Calculated properties

With PBEsol+DMFT, we obtain for B2 ruthenium aluminide (RuAl) (Pm-3m) a γ_el of 4.690 mJ/(mol K²).